| compound | symmetry | theory | remark | E_f [eV per atom] |
|---|---|---|---|---|
| Fe4Co3PtB4 | Amm2 | rSCAN | doubtful: it includes the strain energy of another functional's geometry | -0.2 |